DFT-HSE06 run on Rb3Cr(OH)6 (R-3c, #167) finished: electronic permittivity = 2.51, refractive index = 1.58, birefringence = 0.034, reflectance below the gap = 0.051, electronic polarisability = 16.2 Å³ per formula unit
DFT-r2SCAN run on La2BiNF (I-4m2, #119) finished: energy of formation = -2.2 eV/atom